Within r2SCAN+rVV10, Ag2In2TeS3 [C2] is found to have a unit cell volume of 420.5 Å³ and a number of atoms in the cell of 16. Au2GaSi2 [P6_3/mmc] was studied in DFT-r2SCAN, where its unit cell volume equals 180.9 Å³ and its number of formula units Z equals 2. SrAuSi2 [Cmcm] was studied in SevenNet-0 (machine-learned potential), where its unit cell volume (16 atoms) equals 344.0 Å³. pyrochlore Lu2V2O7 was studied in PBE0, where its unit cell volume (88 atoms) equals 967.1 Å³ and its volume per atom equals 10.99 Å³.